First-principles data

r2SCAN predicts that orthorhombic Au2Cu2Pd (space group #36) has an imaginary dielectric function ε2 (interband only) at 3 eV of 9.6 and an imaginary dielectric function ε2 (interband only) at 5 eV of 4.5. optPBE-vdW predicts that a (100)-oriented surface of monoclinic ordered Cs0.2Rb0.8F (space group #12) (17.4 Å slab) has a theoretical lowest direct bandgap of 3.437 eV. HSE06 predicts that monoclinic ordered Ga0.4Al0.6P (space group #8) (uniaxially strained by +1.5% along [100]) has a theoretical band gap of 2.22 eV. r²SCAN+rVV10 gives cubic Au3Pr3Sb4 (space group #220) (absolute temperature 600 K) a phonon frequency at 50% of cumulative κ_lat (grain size 100 nm) of 33 1/cm and a phonon frequency at 90% of cumulative κ_lat (grain size 100 nm) of 72 1/cm. r2SCAN predicts that NaAmS2 (space group R-3m) has a ρλ along the worst axis of 103 ×10⁻¹⁶ Ω m² and a current spin polarisation P of 100 %. r²SCAN+SOC predicts that holes in Ba3SrO4 (space group Pm-3m) has a thermoelectric power (TEP) at 300 K with doping of 1e+18 per cubic centimetre of 604 uV/K, a thermoelectric power (TEP) at 300 K with doping of 1e+19 per cubic centimetre of 410 uV/K, a thermoelectric power (TEP) at 300 K with doping of 1e+20 per cubic centimetre of 240 uV/K and a thermoelectric power (TEP) at 300 K with doping of 1e+21 per cubic centimetre of 116 uV/K. r2SCAN gives tetragonal AlCo4Fe3 (space group #123) a modulus of elasticity in shear of 122 GPa and a Young's modulus (Y) of 304 GPa. LC-ωPBE predicts that Ga5Al3TeSe7 (space group P3m1) (-2.25% biaxial strain in the (0001) plane) has a theoretical lowest direct bandgap of 5.956 eV. r2SCAN predicts that orthorhombic AlZnIrCa (space group #36) has a ρλ along the worst axis of 54.3 ×10⁻¹⁶ Ω m². r²SCAN+U gives monoclinic sodium cuprate(III) (NaCuO2) (space group #12) a net magnetic moment μ of 0.00 μ_B/atom. r2SCAN gives neutral V_Ta in cubic Ni2Ta3Si (space group #227) (Ta-rich) a formation energy of 2.60 eV. r2SCAN gives the (001) surface of CuAs2 (space group P21/c) (ending in CuAs over As) a theoretical band gap energy at the crystal face of 0.00 eV. Boltzmann equation in PET-MAD, on a structure that the potential relaxed and DFT didn't gives half-Heusler PtScSb (temperature: 300) an average lattice thermal conductivity at 300 K from the Boltzmann transport equation with a machine-learned potential of 12.64 W/(m K), a lattice thermal conductivity along the most conductive direction at 300 K from the Boltzmann transport equation with a machine-learned potential of 12.64 W/(m K), a κL along the lowest-κ direction at 300 K (MLIP, BTE) of 12.64 W/(m K), a ratio of largest to smallest principal lattice thermal conductivity at 300 K from the phonon Boltzmann equation with a machine-learnt potential of 1.00, an average isotopically pure lattice thermal conductivity at 300 K (BTE, machine-learning potential) of 12.71 W/(m K) and a MLIP-predicted mean relative line width of the phonon modes at 300 K from the Peierls-Boltzmann equation of 0.60 %. r2SCAN predicts that a (0001)-oriented surface of hexagonal Al9Co2Sr (space group #191) (top layer SrCo2Al3, then 6 Al) has a work function Φ of 4.05 eV. r2SCAN gives monoclinic ordered Sc3Te0.5Se1.5 (space group #11) a ρ_calc of 4.71 g cm⁻³. r2SCAN gives BaSr2(PO4)2 (space group R-3m) (at 300 K) a lattice thermal conductivity of 1.8 W/(m K), a κL (isotopically pure) of 1.8 W/(m K), a phonon thermal conductivity for a grain size of 100 nm of 1.6 W/(m K), a phonon thermal diffusivity of 0.83 mm²/s, a constant-volume heat capacity of 2.20 MJ/(m³ K) and a heat-capacity-weighted relative anharmonic linewidth (% of phonon frequency) of 3.6.